Simulation summary

Task: estimate the r2SCAN+rVV10 with HSE06 band edges result for the Cu₂WS₄/GaS vdW heterojunction.
Answer: conduction band offset of Cu₂WS₄ with respect to GaS -0.315 eV

Q: What does r2SCAN+rVV10 with HSE06 band edges give for MoSi2N4 on MoSe2?
A: The conduction band offset of MoSi₂N₄ with respect to MoSe₂ is 0.204 eV.

Task: estimate the r2SCAN+rVV10 with HSE06 band edges result for the HfSeS/ZrS₂ vdW heterojunction.
Answer: conduction band offset of HfSeS with respect to ZrS₂ 0.278 eV

Q: What does r2SCAN+rVV10 with HSE06 band edges give for the GaS/WSi₂N₄ vdW heterojunction?
A: The conduction band offset of GaS with respect to WSi₂N₄ is -0.559 eV.